| crystal | symmetry | theory | result |
|---|---|---|---|
| Hf₂Cr₃Pt | R-3m | HSE | cell volume V (hexagonal axes) 271.2 Å³; number of formula units Z 3 |
| BeInAlS₄ | I-4 | HSE | cell volume V 289.8 Å³; number of atoms in the cell 14 |
| CsLaZnTe₃ | Cmcm | HSE06+D3 | cell volume V 865.2 Å³; number of formula units Z 4 |
| Ni₆In₂SnSb | P-6m2 | r²SCAN | cell volume V 153.8 Å³; number of formula units Z 1 |
| Ca₂MgAu₄Ga₃ | P-4m2 | r²SCAN | cell volume V (10 atoms) 207.2 Å³ |
| MgCdHg₂S₄ | P3m1 | GGA-PBEsol | cell volume V 196.0 Å³; number of atoms in the cell 8 |
| SiO₂ | P2₁ | r²SCAN+rVV10 | cell volume V 284.6 Å³; number of formula units Z 6; volume per atom 15.81 Å³ |
| OsPAs | Pmn2₁ | GGA-PBE | cell volume V (Z = 2) 97.02 Å³ |
| B1 VC | - | SCAN | cell volume V (Z = 4) 71.18 Å³; volume per atom 8.897 Å³ |
| TiB | Pnma | SevenNet-0 (machine-learned potential) | cell volume V 85.04 Å³; number of formula units Z 4 |
| Li₃Ge | Fm-3m | r²SCAN | cell volume V 239.8 Å³; number of formula units Z 4 |
| CrH₃ | R-3c | r²SCAN+rVV10 | cell volume V (hexagonal axes) 185.3 Å³; number of formula units Z 6; volume per atom 7.720 Å³ |
| Fe2UO6 | P-31c | r²SCAN | cell volume V (18 atoms) 206.1 Å³; volume per atom 11.45 Å³ |
| Pb4HfZr3O12 | I4mm | SevenNet-0 (machine-learned potential) | cell volume V (40 atoms) 602.1 Å³ |
| TiCoCuAl | Pmmm | GGA-PBE | cell volume V 52.43 Å³; number of atoms in the cell 4 |
| MnRuO₃(SO₄) | P-3 | r²SCAN+U+rVV10 | cell volume V (Z = 2) 216.6 Å³; volume per atom 10.83 Å³ |
| Bi(CO₃)(OH) | Pna2₁ | r²SCAN | cell volume V (Z = 4) 382.5 Å³ |
| Sr₂K₂NiO₂Se₂ | I4/mmm | HSE | cell volume V 382.5 Å³; number of formula units Z 2; volume per atom 21.25 Å³ |
| SrAuP | P-6m2 | MS-PBEl | cell volume V 70.77 Å³; number of atoms in the cell 3 |
| PtPdSi₂ | Pmc2₁ | GGA-PBE | cell volume V (Z = 2) 122.1 Å³ |
| SnSiSe₄ | Fmm2 | GGA-PBE | cell volume V 1661 Å³; number of formula units Z 8 |
| Zn₂Fe₂Tc₂O₉ | P-3c1 | r²SCAN | cell volume V (30 atoms) 314.4 Å³ |
| GaAl₅Sb₃As₃ | Pm | GGA-PBEsol | cell volume V 311.3 Å³; number of atoms in the cell 12 |
| Pb₃UO₆ | P2₁/c | r²SCAN+rVV10 | cell volume V 328.6 Å³; number of atoms in the cell 20 |
| Rb2Cd2F4BrCl | I4mm | GGA-PBEsol | cell volume V (Z = 2) 466.8 Å³; volume per atom 23.34 Å³ |
| FeW₄(N₃)₂₃NF | P1 | r²SCAN+rVV10 | cell volume V (Z = 1) 1081 Å³; volume per atom 14.22 Å³ |
| Hf₂ZrRuN₄ | P4mm | PET-OMat-S (machine-learned potential) | cell volume V 91.85 Å³; number of atoms in the cell 8 |
| LiMnBi | P4/nmm | PET-OMat-S (machine-learned potential) | cell volume V (6 atoms) 148.3 Å³ |
| W₃Ru₃C | Fd-3m | r²SCAN | cell volume V 1506 Å³; number of atoms in the cell 112 |
| BaCu3 | R-3m | r²SCAN | cell volume V (hexagonal axes) 256.0 Å³; number of atoms in the cell 12 |
| Co₃Ni₅ | P4/mmm | DFT-LDA | cell volume V (8 atoms) 80.28 Å³ |
| Aurivillius-phase Sr₂Bi₄Ti₅O₁₈ | Aea2 | r²SCAN+rVV10 | cell volume V (Z = 4) 1442 Å³ |